Q: What does DFT-r2SCAN give for Sc2Ir3Si (P63/mmc)?
A: The convex hull distance ΔE_hull is 17 meV atom⁻¹, the cohesive energy E_c is 6.74 eV/atom, the DOS(E_F) is 0.50 per eV per atom, the Sommerfeld parameter γ from the bare DOS at E_F is 7.02 mJ/(mol K²), the calculated density is 12.13 g cm⁻³ and the formation energy with SOC is -1.052 eV/atom.

Task: estimate the DFT-r2SCAN result for Mg2Cr3VS8 (#166).
Answer: heat capacity at constant volume (50 K) 42 J/(mol K), heat capacity at constant volume (100 K) 143 J/(mol K), heat capacity at constant volume (200 K) 265 J/(mol K), heat capacity at constant volume (298 K) 307 J/(mol K), heat capacity at constant volume (600 K) 337 J/(mol K) and heat capacity at constant volume (1000 K) 344 J/(mol K)

Q: What does DFT-r2SCAN give for SmRh2Si2 (I4/mmm)?
A: The convex hull distance ΔE_hull is 0.0 meV atom⁻¹, the DOS(E_F) is 0.45 per eV per atom, the Sommerfeld parameter γ from the bare DOS at E_F is 5.35 mJ/(mol K²) and the calculated density is 8.24 g cm⁻³.

Task: estimate the DFT-r2SCAN result for ScFe2CP (#63).
Answer: convex hull distance ΔE_hull 72 meV atom⁻¹, cohesive energy E_c 5.48 eV/atom, DOS(E_F) 0.25 per eV per atom, Sommerfeld parameter γ from the bare DOS at E_F 2.95 mJ/(mol K²) and calculated density 5.49 g cm⁻³